Calculated properties

With LDA, we obtain for intermetallic IrNi (space group P4/mmm, tetragonal) a unit cell volume of 23.95 Å³ and a number of formula units Z of 1.